Computed values

Within r2SCAN+rVV10, the Pca2<sub>1</sub> ZrO<sub>2</sub>(100)/Pbca HfO<sub>2</sub>(010) interface, fit 2 is found to have a work of separation of 3.72 J/m2, a shortest interatomic distance across the interface of 2.01 Å and an interface dipole potential of -0.0165 eV.
F-43m GaP(110) on I-42d AgAlS2(110) was studied in r2SCAN+rVV10, where its work of separation equals 0.73 J/m2, its shortest interatomic distance across the interface equals 2.22 Å and its interface dipole energy equals -0.09 eV.
Within r2SCAN+rVV10, the Fm-3m Au(111)/Pm-3m Mg<sub>3</sub>NF<sub>3</sub>(100) interface, fit 2 (remark: this method failed a lab check: work of separation) is found to have a work of separation of 0.959 J/m2.
the P6<sub>3</sub>/mmc WS<sub>2</sub>(0001)/F-43m GaAs(111)B interface, fit 2 was studied in r2SCAN+rVV10, where its work of separation equals 0.369 J/m2, its shortest interatomic distance across the interface equals 2.46 Å and its interface dipole potential equals -0.440 eV.
Within r2SCAN+rVV10, Pm-3m Sr3BiN(110) on R-3c NdAlO3(11-20) is found to have a work of separation of 0.83 J/m2, a shortest interatomic distance across the interface of 2.46 Å and an interface dipole potential of -0.74 eV.
the Fm-3m SnTe(100)/P2<sub>1</sub>2<sub>1</sub>2<sub>1</sub> BaSiO<sub>3</sub>(001) interface was studied in r2SCAN+rVV10, where its work of separation equals 0.54 J/m2, its shortest interatomic distance across the interface equals 2.26 Å and its interface dipole potential equals 1.88 eV.
the P-3m1 MgAl<sub>2</sub>C<sub>2</sub>(10-11)/C2/c GdNbO<sub>4</sub>(110) interface was studied in r2SCAN+rVV10, where its work of separation equals 1.43 J/m2, its shortest interatomic distance across the interface equals 1.83 Å and its interface dipole potential equals 1.58 eV.
Within r2SCAN+rVV10, the P4/mmm FePd(001)/Fm-3m Au(100) interface is found to have a work of separation of 3.76 J/m2, a shortest interatomic distance across the interface of 2.57 Å and a work function of FePd minus that of Au of -0.523 eV.